{"compound": "Y2CuTe", "space_group": "R3m", "method": "PET-OMat-S (machine-learned potential)", "conventional cell volume (hexagonal axes) [Å³]": 321.6, "number of formula units Z": 3, "volume per atom [Å³]": 26.80}
{"compound": "CoHfF6", "space_group": "P312", "method": "r2SCAN+U", "unit cell volume [Å³]": 107.6, "number of formula units Z": 1}